crystal & space group & case & functional & remark & static dielectric constant κ \\
\hline
Zn$_{3}$HgW$_{2}$O$_{8}$ & P1 & ε_[001] = -1.2%, uniaxial & r2SCAN meta-GGA & - & 19.5 \\
MgFeGe$_{2}$O$_{6}$ & C2/c & - & r2SCAN+U and HSE06 & - & 8.5 \\
ZnScGaSe$_{3}$Te & P1 & - & r2SCAN meta-GGA & - & 10.1 \\
MgV2S6 & C2/m & -1.5% biaxial strain in the (001) plane & DFT (PBEsol) & doubtful & 18.0 \\
KAgO & I4/mmm & - & r2SCAN meta-GGA & - & 5.9 \\
CaGeIrO$_{6}$ & P-31c & - & r2SCAN and HSE06 & - & 14.8 \\
Cs2Pb2BrCl5 & Cm & - & DFT (PBEsol) & - & 15.7 \\
Li$_{5}$HF$_{4}$ & R-3m & - & r2SCAN meta-GGA & - & 9.1 \\